CsCrOsO6 (P312) by r²SCAN → field gradient Vzz (Cs) -11.9 ×10²¹ V/m², field gradient's asymmetry (Cs) 0.02, quadrupole coupling size (Cs) 0.984 MHz, highest NQR line (Cs) 0.211 MHz, field gradient Vzz (Cr) 0.42 ×10²¹ V/m², field gradient's asymmetry (Cr) 0.72
MgNbZn6 (P4/mmm) by r²SCAN → shear modulus 37.2 GPa, Young's modulus 98.9 GPa, Poisson ratio 0.33, density 6.94 g/cm³, hydrostatic bulk modulus 96.2 GPa, universal anisotropy index 4.5